C2H6N4O in P2_1/c, monoclinic / r²SCAN+rVV10 shifted to the HSE06 gap / refractive index n at 31° from [100] (λ = 589 nm) 1.48 / refractive index (589 nm, 33° from c) 1.78 / refractive index along the b axis at 589 nm 1.81
Ca3Fe2Se6O18 in R-3c, rhombohedral / r²SCAN+U shifted to the HSE06 gap / ordinary refractive index at 589 nm 2.00 / refractive index along the c axis at 589 nm 1.87
CdTlSF in R-3m, rhombohedral / r²SCAN+rVV10 shifted to the HSE06 gap / ordinary refractive index at 589 nm 2.35 / refractive index along the c axis at 589 nm 2.31
C4H6Cl2N2OV in P-1, triclinic / r²SCAN+rVV10 shifted to the HSE06 gap / index of refraction at 589 nm along a principal axis tilted 45° from b 1.68 / refractive index n at 38° from [100] (λ = 589 nm) 1.71 / index of refraction at 589 nm along a principal axis tilted 51° from b 1.79
C12H10N2O5Pb in Cc, monoclinic / r²SCAN+rVV10 shifted to the HSE06 gap / refractive index n at 27° from [100] (λ = 589 nm) 1.75 / refractive index (589 nm, 48° from c) 1.81 / refractive index along the b axis at 589 nm 1.88
CsBe2(BO3)F2 (CBBF) in R32, rhombohedral / r²SCAN shifted to the HSE06 gap / ordinary refractive index at 589 nm 1.52 / refractive index along the c axis at 589 nm 1.48
Mo2GdFrO8 in P-3m1, trigonal / r²SCAN+U shifted to the HSE06 gap / ordinary refractive index at 589 nm 1.79 / refractive index along the c axis at 589 nm 1.82
PtVSi in Pnma, orthorhombic / r²SCAN shifted to the HSE06 gap / refractive index n along [100] at λ = 589 nm 3.33 / refractive index along the b axis at 589 nm 5.01 / refractive index along the c axis at 589 nm 4.01